FMnPSr in P4/nmm was studied in GW (G₀W₀@r2SCAN), where its calculated Eg equals 1.66 eV.
Within HISS, intermetallic PdAuIn₂ in P4/mmm is found to have a calculated Eg of 0.00 eV.
Within HSE06, As₅BGa₂In₂ in R3m (under biaxial strain of -4.5% in the (0001) plane) is found to have a calculated Eg of 0.00 eV.
Within PBEsol+SOC, L12 AlPt₃ (under biaxial strain of +1.6% in the (110) plane) is found to have a calculated Eg of 0.00 eV.
Hg₆S₂SeTe₃ in Pmmm was studied in r2SCAN+rVV10, where its calculated Eg equals 0.00 eV.
nickel manganese telluride (NiMnTe₄) in P2/m was studied in r2SCAN+rVV10, where its calculated Eg equals 0.00 eV.
BaZr(IO3)6 in P-1 was studied in HSE06, where its calculated Eg equals 4.76 eV.
Within HSE06, intermetallic Rh₂AgGa₂ (100) in P4/mbm (14.2 Å thin film) is found to have a calculated Eg of 0.00 eV.